First-principles data

With r²SCAN+rVV10, we obtain for Sn2P2S6 [Cc, No. 9] a unit-cell volume of 980.0 Å³ and a number of atoms in the cell of 40.

Calculations on Fe4Rb13O17 [P1, No. 1] with r²SCAN+U yield a cell volume of 696.3 Å³ and a number of formula units Z of 1.

Calculations on RbFrSe4 [C2/m, No. 12] with HSE06 (remark: doubtful: it relaxed to a cell whose proportions differ from the given one's by over 8%) yield a conventional cell volume (12 atoms) of 431.4 Å³.

Calculations on Al3CuTi4 [P3m1, No. 156] with r2SCAN yield a cell volume of 128.4 Å³ and a number of atoms in the cell of 8.

With PBE+D3(BJ), we obtain for W2S3Te [P3m1] a volume of the conventional unit cell (6 atoms) of 113.4 Å³.

Calculations on Pd4Nb3C3 [P4/nmm, No. 129] with r2SCAN yield a unit cell volume (Z = 2) of 257.6 Å³ and a volume per atom of 12.88 Å³.

With PET-OMat-S (machine-learned potential), we obtain for Hf4Ni4Al2SbAs [I-4] a conventional cell volume of 419.4 Å³, a number of atoms in the cell of 24 and a volume per atom of 17.48 Å³.

Calculations on TiPbF6 [Fm-3m, No. 225] with r²SCAN+U yield a volume of the unit cell (32 atoms) of 647.7 Å³.

Calculations on A-type Nd2O3 with rigid-ion Morse (force field) yield a cell volume of 78.42 Å³ and a number of formula units Z of 1.

Calculations on NiPdTe4 [P2/m, No. 10] with r²SCAN+D3(BJ) yield a unit cell volume (6 atoms) of 140.2 Å³.

With MACE-MPA-0 (machine-learned potential), we obtain for Sn5S6 [C2/m] a conventional cell volume of 598.3 Å³ and a number of formula units Z of 2.

With PBE+U, we obtain for HfGeO4 [P2/c, No. 13] a unit cell volume (12 atoms) of 150.6 Å³.

With PBE+U, we obtain for Ag3V4BaO12 [Im-3, No. 204] a conventional cell volume (Z = 2) of 451.6 Å³.

With PBE, we obtain for Ga2InNAs2 [P3m1, No. 156] a unit cell volume (6 atoms) of 128.2 Å³ and a volume per atom of 21.37 Å³.

With r2SCAN, we obtain for BaPd2Zn3 [Cmcm] a unit cell volume of 478.3 Å³ and a number of formula units Z of 4.

Calculations on Hf2Zr2Os2PdPtSb4 [Pmm2] with r2SCAN yield a unit-cell volume (Z = 1) of 254.6 Å³.